Computed values

| Formula | Symmetry | Theory | Result |
|---|---|---|---|
| W2Mo2Ge3Si5 | Amm2 | r²SCAN | unit cell volume (24 atoms) 336.7 Å³ |
| zinc-blende SiGe | F-43m | LDA | unit-cell volume 167.5 Å³; number of formula units Z 4; volume per atom 20.94 Å³ |